Calculated properties

Within r2SCAN, Ti$_3$Zn$_2$In$_2$ (Cmmm) is found to have a magnetization M of 0.00 μB per atom.